First-principles data

a-C:H (24 at.% H, 2.352 g/cc)
functional: r²SCAN+rVV10
remark: a learned potential made the glass
Young's modulus (Y): 306 GPa
⟨CN⟩: 3.36
average nearest-neighbor bond length: 1.478 angstrom
energy of formation: 0.374 eV per atom
pressure: 8.7 GPa

amorphous Si56N27C10H7 at 2.392 g/cm³
functional: r²SCAN+rVV10
remark: a learned potential made the glass
Young's modulus (Y): 149.242 GPa
average nearest-neighbor bond length: 1.972 angstrom
energy of formation: -0.325 eV per atom
pressure: -4.118 GPa